First-principles data

Crystal	Symmetry	Theory	Bulk modulus [GPa]
Nb5W4Cr	P4/mmm	SevenNet-l3i5 (machine-learned potential)	242